Calculated properties

When LaCo2Si4 (space group Pnma) is calculated with DFT-r2SCAN, the Co–Si nearest-neighbor distance is 2.19 Å and the La–Si nearest-neighbor distance is 3.03 Å.
When ordered Hf0.5Zr0.5PdCuGa (space group P-4m2) is calculated with DFT-r2SCAN, the Cu–Ga nearest-neighbor distance is 2.71 Å, the Hf–Cu nearest-neighbor distance is 2.71 Å, the Hf–Pd nearest-neighbor distance is 2.71 Å, the Pd–Ga nearest-neighbor distance is 2.71 Å and the Zr–Pd nearest-neighbor distance is 2.74 Å.
When LaCr2C2 (space group Fddd) is calculated with DFT-r2SCAN, the Cr–C nearest-neighbor distance is 2.01 Å and the La–C nearest-neighbor distance is 2.75 Å.
We ran DFT-r2SCAN on ordered Ba0.75Sr0.25MgF4 (space group Cm) and found that its Mg–F nearest-neighbor distance is 1.93 Å, its Sr–F nearest-neighbor distance is 2.47 Å and its Ba–F nearest-neighbor distance is 2.58 Å.
We ran DFT-r2SCAN on LiRh3 (space group Imm2) and found that its Li–Rh nearest-neighbor distance is 2.56 Å and its smallest rhodium–rhodium separation d_min is 2.61 Å.
We ran DFT-r2SCAN on Ti5Nb2Rh (space group Fmm2) and found that its smallest titanium–titanium separation d_min is 2.69 Å, its Ti–Nb nearest-neighbor distance is 2.71 Å and its Ti–Rh nearest-neighbor distance is 2.76 Å.
We ran r2SCAN+rVV10 on Mg2GeSe4 (space group I-42m) and found that its Ge–Se nearest-neighbor distance is 2.36 Å and its Mg–Se nearest-neighbor distance is 2.57 Å.
When SnTe (space group P63/mmc) is calculated with r2SCAN+rVV10, the Sn–Te nearest-neighbor distance is 3.19 Å.